Simulation summary

[GGA-PBEsol] chalcopyrite lithium thioindate [I-42d, no. 122]: volume of the conventional unit cell = 363.4 Å³, number of formula units Z = 4
[PET-MAD-S 1.6 (machine-learned potential)] InBAsSb [R3m, no. 160] (remark: doubtful: it relaxed to a cell whose proportions differ from the given one's by over 8%): conventional cell volume (hexagonal axes) = 267.1 Å³, number of formula units Z = 3
[GGA-PBEsol] Mn2SO3 [Pmc21, no. 26]: unit cell volume (12 atoms) = 144.9 Å³
[GGA-PBE] Chevrel phase Mo6CaS8: unit cell volume (hexagonal axes, 45 atoms) = 841.0 Å³